r2SCAN+rVV10 gives K2Cs2OBr2 [I4/mmm] a unit cell volume (Z = 2) of 483.4 Å³.
PBEsol gives WSiN2 [P3m1] a cell volume V of 41.27 Å³ and a number of atoms in the cell of 4.